Simulation summary

## CuNb5 (#65)
r2SCAN results
Re(ε) at 633 nm: -11
imaginary part of the dielectric function at 633 nm: 27